With r²SCAN with HSE06 band edges, we obtain for HfB2 on InP(001) (remark: this method failed a lab check: a barrier's change between two contacts on one III–V crystal; this method failed a lab check: a barrier's change between two nitrides or other such compounds on Si or Ge) a barrier height Φ_Bn of 0.31 eV and a barrier height Φ_Bp of 1.03 eV. With r²SCAN with HSE06 band edges, we obtain for Ti on AlGaN2(000-1) (remark: this method failed its lab check) a barrier height Φ_Bn of 0.52 eV and a barrier height Φ_Bp of 3.67 eV. With r²SCAN+rVV10 with HSE06 band edges, we obtain for monolayer WS2 on TiS2 (remark: this method failed a lab check: a barrier's change between two contacts, against spectra) a barrier height Φ_Bn of 1.901 eV and a barrier height Φ_Bp of 0.166 eV. Calculations on a TiC(100)/ScVO4(110) Schottky contact with r²SCAN+rVV10 with HSE06 band edges (remark: this method failed a lab check: a barrier's change between two metals on one substrate) yield a barrier height Φ_Bn of 0.33 eV and a barrier height Φ_Bp of 3.81 eV. Calculations on NbGa3 on 6H-SiC(000-1) with r²SCAN with HSE06 band edges (remark: this method failed its lab check) yield a barrier height Φ_Bn of 1.67 eV and a barrier height Φ_Bp of 1.23 eV. Calculations on MoIr3 on InGaAs2(001) with r²SCAN with HSE06 band edges (remark: this method failed its lab check) yield a barrier height Φ_Bn of -0.01 eV and a barrier height Φ_Bp of 0.52 eV. Calculations on Os(0001) on ZrO2(210) (polar orthorhombic hafnia structure) with r²SCAN+rVV10 with HSE06 band edges yield a barrier height Φ_Bn of 2.39 eV. In the lab, Au on SnO2 shows a Schottky barrier for electrons of 0.98 eV (298 K, photoresponse). With r²SCAN+rVV10 with HSE06 band edges, we obtain for a film of Au(001) on rutile-structured SnO2(101) a barrier height Φ_Bn of 0.14 eV. With r²SCAN with HSE06 band edges, we obtain for Ta on Ga2AsP(001) (remark: this method failed a lab check: a barrier's change between two contacts on one III–V crystal; this method failed a lab check: a barrier's change between two nitrides or other such compounds on Si or Ge) a barrier height Φ_Bn of 1.07 eV and a barrier height Φ_Bp of 0.73 eV. With r²SCAN with HSE06 band edges, we obtain for Gd on ZnTe(001) (remark: this method failed a lab check: a barrier's change between two contacts on one III–V crystal; this method failed a lab check: a barrier's change between two nitrides or other such compounds on Si or Ge; 4f levels left out) a barrier height Φ_Bn of 1.06 eV and a barrier height Φ_Bp of 0.90 eV. Calculations on a ScPd3(110)/cubic GaN(110) Schottky contact with r²SCAN+rVV10 with HSE06 band edges (remark: this method failed a lab check: a barrier's change between two metals on one substrate) yield a barrier height Φ_Bn of 1.02 eV and a barrier height Φ_Bp of 1.98 eV. Calculations on Pm-3m ScPt(111) on R-3c Al2O3(0001) with r²SCAN+rVV10 with HSE06 band edges (remark: this method failed a lab check: a barrier's change between two metals on one substrate) yield a barrier height Φ_Bn of 3.49 eV and a barrier height Φ_Bp of 4.70 eV.